compound	space group	case	method	result
wurtzite indium bismuthide	-	-	HSE	calculated energy band gap 0.00 eV
tetragonal AsCaFRh	No. 129	-	r²SCAN	real relative permittivity (n² − k²) at 633 nm 8.2; absorptive part ε2 of the complex permittivity for 633 nm light 4.9
TiHfTaGe6	P2	at 3 GPa	GGA-PBEsol	min. optical phonon freq. at Γ (imag. as negative) 83.63 cm^-1
CaAg3	R-3m	-	r²SCAN	width of the photon-energy range with hyperbolic dispersion 0.00 eV; average interband contribution to Im(ε) in the 800–2500 nm range 38